## tetragonal LaPt2Ge2 (space group I4/mmm)
HSE06 results
density of states within about 0.4 eV of the Fermi level: 0.470 states/eV per atom

## Ni5SbGe2S8 (space group I-4m2), far pair
GGA-PBEsol results
density of states within about 0.4 eV of the Fermi level: 0.652 states/eV per atom

## A15 V3Al
LDA results
density of states within about 0.4 eV of the Fermi level: 1.531 states/eV per atom

## CaPdAu4 (space group Amm2)
LDA results
density of states within about 0.4 eV of the Fermi level: 0.282 states/eV per atom